DFT results

compound  case  method  dFC (electron capture, initial charge state 0) [eV]  mean phonon energy of the q → q − 1 electron-capture transition with q = 0 [meV]  lower-bound estimate of the Huang–Rhys parameter S for electron trapping in charge state 0
2H-moly disulfide  Cr(Mo)  HSE06  0.16  24  6.6